First-principles data

Within DFT (r2SCAN), PdAuAl4 (space group P4/mmm) is found to have a Pd 4d projected DOS at the Fermi level (states/eV per Pd atom) of 0.13, an Au 5d projected DOS at the Fermi level (states/eV per Au atom) of 0.070 and an Al 3p projected DOS at the Fermi level (states/eV per Al atom) of 0.38.
Within DFT (r2SCAN), Ta5B6 (space group Cmmm) is found to have a Ta 5d projected DOS at the Fermi level (states/eV per Ta atom) of 0.41 and a B 2p projected DOS at the Fermi level (states/eV per B atom) of 0.062.
Pd3Bi (space group Pmmn) was studied in DFT (r2SCAN), where its Pd 4d projected DOS at the Fermi level (states/eV per Pd atom) equals 0.35, its Bi 6s projected DOS at the Fermi level (states/eV per Bi atom) equals 0.15 and its Bi 6p projected DOS at the Fermi level (states/eV per Bi atom) equals 0.46.
Ca3Mg2Pd4 (space group C2/m) was studied in DFT (r2SCAN), where its Ca 3d projected DOS at the Fermi level (states/eV per Ca atom) equals 0.36 and its Pd 4d projected DOS at the Fermi level (states/eV per Pd atom) equals 0.15.
Within DFT (r2SCAN), ZrPdPt4 (space group C2/m) is found to have a Zr 4d projected DOS at the Fermi level (states/eV per Zr atom) of 0.43, a Pd 4d projected DOS at the Fermi level (states/eV per Pd atom) of 0.52 and a Pt 5d projected DOS at the Fermi level (states/eV per Pt atom) of 0.45.
Sc5InGa6 (space group Immm) was studied in DFT (r2SCAN), where its Sc 3d projected DOS at the Fermi level (states/eV per Sc atom) equals 0.60, its In 5s projected DOS at the Fermi level (states/eV per In atom) equals 0.12, its In 5p projected DOS at the Fermi level (states/eV per In atom) equals 0.14, its Ga 4s projected DOS at the Fermi level (states/eV per Ga atom) equals 0.035 and its Ga 4p projected DOS at the Fermi level (states/eV per Ga atom) equals 0.23.
YSc4Mg15 (space group P4/mmm) was studied in DFT (r2SCAN), where its Y 4d projected DOS at the Fermi level (states/eV per Y atom) equals 2.17 and its Sc 3d projected DOS at the Fermi level (states/eV per Sc atom) equals 2.27.
NiGa (space group P6/mmm) was studied in DFT (r2SCAN), where its Ni 3d projected DOS at the Fermi level (states/eV per Ni atom) equals 0.43, its Ga 4s projected DOS at the Fermi level (states/eV per Ga atom) equals 0.025 and its Ga 4p projected DOS at the Fermi level (states/eV per Ga atom) equals 0.25.